First-principles data

Crystal	Symmetry	Theory	Remark	Result
NaMn6O12P	#142	hybrid DFT (HSE06)	-	total spin moment 24.0 μB/formula unit
Nb3MnSi2Sn2	P-6m2	DFT (PBEsol)	another spin order may be lower	magnetic moment 1.42 μB per formula unit
HgAg2P8	#14	r2SCAN+rVV10	-	total magnetic moment 0.00 μB per formula unit
OsRb3S4	#139	DFT (PBEsol)	another spin order may be lower	magnetic moment 0.63 μB/formula unit
V3SeS3	#8	DFT (PBEsol)	another spin order may be lower	magnetic moment per formula unit 1.81 μB
MnAgNaH6	#216	DFT (PBEsol)	another spin order may be lower	magnetic moment 3.00 μB per formula unit
MoSeO4	#10	PW91	-	magnetic moment per formula unit 0.00 μB
YbSbI6	#5	r2SCAN+rVV10	-	total spin moment 0.00 μB/formula unit
RuCo2Ni2	C2/m	DFT (r2SCAN)	doubtful: two programs disagree under PBEsol; another spin order may be lower	total spin moment 5.79 μB per formula unit
wurtzite InSb	#186	DFT (r2SCAN)	-	total magnetic moment 0.00 μB/formula unit
CoFe4	#139	DFT (PBEsol)	-	magnetic moment 11.1 μB per formula unit
ReLi2O3	#167	DFT (LDA)	not the ground state	net moment 0.00 μB/formula unit
Co3AgCu3	R3m	MS-PBEl	another spin order may be lower	magnetic moment per formula unit 5.16 μB
GeSi3	#166	DFT (r2SCAN)	-	total magnetic moment per formula unit 0.00 μB
VGaO4	#13	DFT (r2SCAN)	-	total spin moment 0.00 μB/formula unit
CoFe3Mn2	#99	DFT (r2SCAN)	-	total spin moment 0.00 μB/formula unit
NbO2F	#9	DFT (r2SCAN)	-	total spin moment per formula unit 0.00 μB
Cu3LiO4	#10	DFT (r2SCAN)	the magnetic order is undecided	net moment 0.00 μB per formula unit
Co2LaSiAs	#107	DFT (r2SCAN)	another spin order may be lower	net magnetic moment 1.69 μB/formula unit
Mn6Si5	#72	DFT (r2SCAN)	-	net moment 15.03 μB/formula unit
TlNi2S2	I4/mmm	DFT (r2SCAN)	the magnetic order is undecided	net magnetic moment per formula unit 0.00 μB
GaZnAgS3	#8	HSE06+D3	-	total magnetic moment 0.00 μB per formula unit
W2SiB2	P4/mbm	DFT (r2SCAN)	-	magnetic moment 0.00 μB/formula unit
Mg3SbCl3	Pm-3m	r2SCAN+rVV10	-	net magnetic moment 0.00 μB per formula unit